At the r2SCAN level, Ni4Cu (Immm) shows a luminous transmittance T_lum for a 10 nm thin film of 22 %, an energy width ΔE of the hyperbolic window of 0.00 eV and an avg. Im ε_inter for λ from 800 to 2500 nm of 46.
According to r2SCAN, Y4ScS7 (Cm) has a luminous transmittance T_lum for a 10 nm thin film of 88 %, an energy width ΔE of the hyperbolic window of 0.64 eV and an avg. Im ε_inter for λ from 800 to 2500 nm of 3.4.
According to r2SCAN+rVV10, Sr2N (R-3m) has a luminous transmittance T_lum for a 10 nm thin film of 62 %, an energy width ΔE of the hyperbolic window of 0.81 eV and an avg. Im ε_inter for λ from 800 to 2500 nm of 0.09.
At the r2SCAN level, BaPdZnIn (R3m) shows a luminous transmittance T_lum for a 10 nm thin film of 51 %, an energy width ΔE of the hyperbolic window of 0.00 eV and an avg. Im ε_inter for λ from 800 to 2500 nm of 31.